crystal  space group  method  lowest optical phonon at the zone centre (negative if imaginary) [cm⁻¹]
OsRuAs4  No. 10  DFT (PBEsol)  130.9
Si2Ge3C  No. 44  hybrid DFT (HSE06)  104.6